Within PBEsol with Hubbard-I f levels, EuLiOSe [#129] is found to have a calculated Eg in the Hubbard-I limit (zero or 4f-level-limited) of 2.6 eV.

Within r²SCAN, rhombohedral USrO4 (temperature: 300) is found to have a lattice contribution to the thermal conductivity at 300 K, maximized over direction (Boltzmann equation, r2SCAN functional) of 8.44 W/(m K), an isotopically pure average lattice thermal conductivity at 300 K (r2SCAN, BTE) of 8.39 W/(m K), a four-phonon scattering fraction for heat-carrying modes at 300 K from the Boltzmann transport equation with r2SCAN of 4 % and a phonon mean-free-path at a normalised accumulated thermal conductivity of 0.5 at 300 K (Peierls–Boltzmann equation, r²SCAN) of 20.9 nm.

Within PET-MAD-S 1.6 (machine-learned potential), the (110) facet of intermetallic TiTaRe2 [#225] (6.7 Å thin film) is found to have a surface energy γ of 3.37 J/m².

promethium ruthenium phosphide (PmRu2P2) [#139] was studied in r²SCAN, where its bulk elastic modulus equals 141 GPa.